A hydrogen interstitial defect in rhombohedral CdTiO3 (cadmium metatitanate) in R3c, rhombohedral was studied in derived from HSE06, and from the study of a defect (r2SCAN, against HSE06's band edges), where its formation energy of H⁺ with the Fermi level at the H donor level equals 1.92 eV.